Calculated properties

r2SCAN run on amorphous Co59Fe31B10 (remark: a learned potential made the glass) finished: vibrational entropy at 300 K = 3.27 k_B per atom, zero-point energy (ZPE) = 42.8 meV atom⁻¹
r²SCAN+rVV10 run on a-GeSbTeSe (atomic ratio Ge:Sb:Te:Se = 5:17:20:58) (remark: a learned potential made the glass) finished: vibrational entropy at 300 K = 5.50 k_B per atom, zero-point energy (ZPE) = 21.9 meV atom⁻¹
r²SCAN+rVV10 run on amorphous Si56H29N15 at 2.368 g/cm³ (remark: a learned potential made the glass) finished: vibrational entropy at 300 K = 1.61 k_B per atom, zero-point energy (ZPE) = 121 meV atom⁻¹
r²SCAN+rVV10 run on a-Si–Mg–O–N (27.6 at.% Si, 12.4 at.% Mg, 45 at.% O and 15 at.% N) (remark: a learned potential made the glass) finished: vibrational entropy at 300 K = 1.64 k_B per atom, zero-point energy (ZPE) = 98.2 meV atom⁻¹
r²SCAN+rVV10 run on amorphous In47Zn30Zr23 oxide (remark: a learned potential made the glass) finished: vibrational entropy at 300 K = 2.67 k_B per atom, zero-point energy (ZPE) = 60.6 meV atom⁻¹
r2SCAN run on WTaCu amorphous alloy (atomic ratio W:Ta:Cu = 64:24:12) (remark: a learned potential made the glass) finished: vibrational entropy at 300 K = 4.57 k_B per atom, zero-point energy (ZPE) = 25.7 meV atom⁻¹
r²SCAN+rVV10 run on a-Si–Sr–O (31.3 at.% Si, 3.1 at.% Sr and 65.6 at.% O) (remark: a learned potential made the glass) finished: vibrational entropy at 300 K = 1.79 k_B per atom, zero-point energy (ZPE) = 101 meV atom⁻¹
r2SCAN run on amorphous Fe75B20W5 (remark: a learned potential made the glass) finished: vibrational entropy at 300 K = 3.02 k_B per atom, zero-point energy (ZPE) = 48.8 meV atom⁻¹
r²SCAN+rVV10 run on a-GeSiAsSe (atomic ratio Ge:Si:As:Se = 9:29:27:35) (remark: a learned potential made the glass) finished: vibrational entropy at 300 K = 4.02 k_B per atom, zero-point energy (ZPE) = 38.1 meV atom⁻¹
r²SCAN+rVV10 run on a-SiN (mass density 3.029 g cm⁻³) (remark: a learned potential made the glass) finished: vibrational entropy at 300 K = 1.32 k_B per atom, zero-point energy (ZPE) = 103 meV atom⁻¹
r2SCAN run on FeSiB amorphous alloy (atomic ratio Fe:Si:B = 67:9:24) (remark: a learned potential made the glass) finished: vibrational entropy at 300 K = 2.75 k_B per atom, zero-point energy (ZPE) = 54.0 meV atom⁻¹
r²SCAN+rVV10 run on amorphous In81Zn12Al7 oxide (remark: a learned potential made the glass) finished: vibrational entropy at 300 K = 2.67 k_B per atom, zero-point energy (ZPE) = 61.3 meV atom⁻¹
r²SCAN+rVV10 run on amorphous Hf64Sr22Sc14 oxynitride with 18% N (remark: a learned potential made the glass) finished: vibrational entropy at 300 K = 2.65 k_B per atom, zero-point energy (ZPE) = 63.4 meV atom⁻¹
r²SCAN+rVV10 run on a-Si–Al–Y–O–N (33.3 at.% Si, 4.9 at.% Al, 2.9 at.% Y, 20 at.% O and 38.9 at.% N) (remark: a learned potential made the glass) finished: vibrational entropy at 300 K = 1.41 k_B per atom, zero-point energy (ZPE) = 105 meV atom⁻¹
r²SCAN+rVV10 run on amorphous Si52B24P17Zn7 oxide (remark: a learned potential made the glass) finished: vibrational entropy at 300 K = 1.77 k_B per atom, zero-point energy (ZPE) = 108 meV atom⁻¹
r²SCAN+rVV10 run on a-Si–B–O (21.7 at.% Si, 13.9 at.% B and 64.3 at.% O) (remark: a learned potential made the glass) finished: vibrational entropy at 300 K = 1.68 k_B per atom, zero-point energy (ZPE) = 114 meV atom⁻¹
r²SCAN+rVV10 run on a-Hf–O–N (38.1 at.% Hf, 33.4 at.% O and 28.5 at.% N) (remark: a learned potential made the glass) finished: vibrational entropy at 300 K = 2.53 k_B per atom, zero-point energy (ZPE) = 67.4 meV atom⁻¹
r²SCAN+rVV10 run on amorphous Hf74Mg19Al7 oxynitride with 48% N (remark: a learned potential made the glass) finished: vibrational entropy at 300 K = 2.38 k_B per atom, zero-point energy (ZPE) = 69.5 meV atom⁻¹
r²SCAN+rVV10 run on a-C:H (72 at.% C and 28 at.% H, mass density 2.498 g cm⁻³) (remark: a learned potential made the glass; the glass is under strong stress) finished: vibrational entropy at 300 K = 0.464 k_B per atom, zero-point energy (ZPE) = 215 meV atom⁻¹
r²SCAN+rVV10 run on a-Ta–Zn–Ti–Ge–O (16.9 at.% Ta, 6.2 at.% Zn, 5.5 at.% Ti, 3.9 at.% Ge and 67.4 at.% O) (remark: a learned potential made the glass) finished: vibrational entropy at 300 K = 2.41 k_B per atom, zero-point energy (ZPE) = 71.5 meV atom⁻¹
r²SCAN+rVV10 run on amorphous Zr70La16Si14 oxide (remark: a learned potential made the glass) finished: vibrational entropy at 300 K = 2.31 k_B per atom, zero-point energy (ZPE) = 70.4 meV atom⁻¹
r2SCAN run on FeCoB amorphous alloy (atomic ratio Fe:Co:B = 55:34:11) (remark: a learned potential made the glass) finished: vibrational entropy at 300 K = 3.26 k_B per atom, zero-point energy (ZPE) = 43.3 meV atom⁻¹
r²SCAN+rVV10 run on a-GeAsTeSe (atomic ratio Ge:As:Te:Se = 28:41:24:7) (remark: a learned potential made the glass) finished: vibrational entropy at 300 K = 4.93 k_B per atom, zero-point energy (ZPE) = 25.7 meV atom⁻¹
r²SCAN+rVV10 run on a-GeSiTe (atomic ratio Ge:Si:Te = 42:22:36) (remark: a learned potential made the glass) finished: vibrational entropy at 300 K = 4.52 k_B per atom, zero-point energy (ZPE) = 31.5 meV atom⁻¹
r²SCAN+rVV10 run on a-Sn–Ge–O (26 at.% Sn, 7.3 at.% Ge and 66.7 at.% O) (remark: a learned potential made the glass) finished: vibrational entropy at 300 K = 2.32 k_B per atom, zero-point energy (ZPE) = 71.2 meV atom⁻¹
r²SCAN+rVV10 run on a-Zr–Si–O (23.3 at.% Zr, 10 at.% Si and 66.7 at.% O) (remark: a learned potential made the glass) finished: vibrational entropy at 300 K = 2.09 k_B per atom, zero-point energy (ZPE) = 79.0 meV atom⁻¹
r2SCAN run on amorphous Al90Y10 (remark: a learned potential made the glass; some cells are partly ordered) finished: vibrational entropy at 300 K = 3.45 k_B per atom, zero-point energy (ZPE) = 39.5 meV atom⁻¹
r²SCAN+rVV10 run on a-GaGeTe (atomic ratio Ga:Ge:Te = 22:25:53) (remark: a learned potential made the glass) finished: vibrational entropy at 300 K = 5.27 k_B per atom, zero-point energy (ZPE) = 22.5 meV atom⁻¹
r²SCAN+rVV10 run on amorphous Y45Ta24Ti22Sc9 oxide (remark: a learned potential made the glass) finished: vibrational entropy at 300 K = 2.37 k_B per atom, zero-point energy (ZPE) = 67.7 meV atom⁻¹
r²SCAN+rVV10 run on a-BC (atomic ratio B:C = 54:46, mass density 1.868 g cm⁻³) (remark: a learned potential made the glass) finished: vibrational entropy at 300 K = 0.915 k_B per atom, zero-point energy (ZPE) = 132 meV atom⁻¹
r2SCAN run on a-W₇N₃ (remark: a learned potential made the glass) finished: vibrational entropy at 300 K = 3.49 k_B per atom, zero-point energy (ZPE) = 48.0 meV atom⁻¹
r²SCAN+rVV10 run on amorphous Ge48Sn13Te23Se16 (remark: a learned potential made the glass) finished: vibrational entropy at 300 K = 5.11 k_B per atom, zero-point energy (ZPE) = 23.9 meV atom⁻¹